Computed values

Q: What does DFT (r2SCAN) give for Ca₃EuTi₄O₁₂ (space group Pm)?
A: The net moment is 0.00 μB/formula unit.